First-principles data

r2SCAN+rVV10 gives monoclinic TiMnS₄ in P2/m a C44 of 12.5 GPa, a C55 of 11.6 GPa, a C66 of 56.2 GPa, a C15 of -4.5 GPa, a C25 of 4.1 GPa and a C35 of -0.3 GPa.

r2SCAN meta-GGA gives triclinic Lu₅Gd₃O₁₂ in P1 a C45 of 9.2 GPa, a C46 of 0.3 GPa and a C56 of 0.0 GPa.

r2SCAN meta-GGA gives tetragonal AuCuTiZr in P4mm a C11 of 177 GPa, a C12 of 101 GPa, a C13 of 111 GPa, a C33 of 206 GPa, a C44 of 77.5 GPa and a C66 of 75.6 GPa.

r2SCAN+rVV10 gives monoclinic ZrHfSeS₅ in Pm a C46 of 1.9 GPa.

r2SCAN+rVV10 predicts that monoclinic C₄H₁₃Cl₂N₅O₂ in C2/c has a C11 of 16.2 GPa, a C12 of 7.3 GPa, a C13 of 11.4 GPa, a C22 of 45.1 GPa, a C23 of 19.9 GPa and a C33 of 41.0 GPa.

r2SCAN meta-GGA gives Sc3RuGa3Sn2 in P-62m a C11 of 127 GPa, a C12 of 58.0 GPa, a C13 of 58.3 GPa, a C33 of 166 GPa and a C44 of 62.6 GPa.

r2SCAN+rVV10 predicts that SrPTe3 in P21/c has a C44 of 18.6 GPa, a C55 of 16.6 GPa, a C66 of 12.3 GPa, a C15 of -3.8 GPa, a C25 of 2.4 GPa and a C35 of 3.4 GPa.

r2SCAN+rVV10 predicts that monoclinic Nb₃Te₄S₂ in C2/m has a C46 of 15.7 GPa.

r2SCAN+rVV10 predicts that monoclinic Zn(BF₄)₂ (zinc fluoroborate) in C2/m has a C44 of 13.8 GPa, a C55 of 19.3 GPa, a C66 of 6.3 GPa, a C15 of -10.4 GPa, a C25 of -4.4 GPa and a C35 of -4.3 GPa.

r2SCAN meta-GGA gives trigonal Cs₂ZrP₂O₈ in P-3m1 a C11 of 126 GPa, a C12 of 50.7 GPa, a C13 of 31.6 GPa, a C33 of 60.1 GPa, a C44 of 10.1 GPa and a C14 of 2.7 GPa.

r2SCAN meta-GGA predicts that monoclinic Ga₂RhMg in P2₁/c has a C44 of 60.3 GPa, a C55 of 66.1 GPa, a C66 of 53.2 GPa, a C15 of 2.0 GPa, a C25 of 10.2 GPa and a C35 of 19.3 GPa.

r2SCAN meta-GGA predicts that orthorhombic AlSbO₄ (aluminum antimonate) in Pnc2 has a C44 of 162 GPa, a C55 of 117 GPa and a C66 of 136 GPa.

r2SCAN meta-GGA gives Sr3Ni4Ir2 in C2/m a C11 of 124 GPa, a C12 of 35.1 GPa, a C13 of 37.8 GPa, a C22 of 222 GPa, a C23 of 56.0 GPa and a C33 of 114 GPa.

r2SCAN meta-GGA predicts that orthorhombic AgCaF₃ in Cmmm (remark: elastically unstable) has a C11 of 107 GPa, a C12 of 51.5 GPa, a C13 of 34.8 GPa, a C22 of 69.5 GPa, a C23 of 34.0 GPa and a C33 of 87.5 GPa.

r2SCAN+rVV10 predicts that Pb(NH3)2Br2 in C2/m has a C11 of 18.2 GPa, a C12 of 11.8 GPa, a C13 of 11.8 GPa, a C22 of 25.6 GPa, a C23 of 10.6 GPa and a C33 of 14.5 GPa.

r2SCAN meta-GGA gives monoclinic ZrAsO₄ in Cm a C44 of 35.0 GPa, a C55 of 28.9 GPa, a C66 of 45.7 GPa, a C15 of -3.5 GPa, a C25 of -13.3 GPa and a C35 of -24.5 GPa.